Simulation summary

Compound & Space group & Case & Method & Remark & Surface energy [J/m²] \\
\hline
ZnBeSiO$_{4}$(112) surface & I$\bar{4}$ & - & r²SCAN & - & 1.37 \\
TlAg$_{2}$Zn$_{2}$(AsO$_{4}$)$_{3}$(110) surface & C2/c & - & r²SCAN & - & 0.62 \\
Al$_{3}$BC$_{3}$(0001) surface & P6$_{3}$/mmc & - & r²SCAN & may be polar & 2.13 \\
Ba$_{5}$Ga$_{2}$(411) surface & Ibam & - & GGA-PBEsol & perhaps lowered by a distortion & 0.41 \\
NiCo2Ge2 & P-6m2 & (11-20) surface, 3.9 Å film & HSE & not the ground state; doubtful: it includes the strain energy of another functional's geometry & 1.12 \\
Nb$_{5}$SiSb$_{2}$(101) surface & I4/mcm & - & r2SCAN+rVV10 & - & 1.90 \\
BPSe4 & I-4 & (100) surface, 11.2 Å film & GGA-PBEsol & - & 0.34 \\
ScZrNi$_{2}$Sn$_{2}$(10$\bar{1}$4) surface & R3m & spin polarisation off & r²SCAN & - & 1.61 \\